First-principles data

r2SCAN shifted to the HSE06 gap run on scheelite-type silver pertechnetate finished: refractive index at long wavelengths = 2.40, electronic permittivity = 5.77, refractive index at 589 nm = 2.58, birefringence at long wavelengths = 0.076, birefringence at 589 nm = 0.117, Abbe number = 8.7
r2SCAN+rVV10 shifted to the HSE06 gap run on MgAl2Te2Se2 in C2 finished: refractive index at long wavelengths = 2.42, electronic permittivity = 5.86, refractive index at 589 nm = 2.57, birefringence at long wavelengths = 0.012, birefringence at 589 nm = 0.011, Abbe number = 12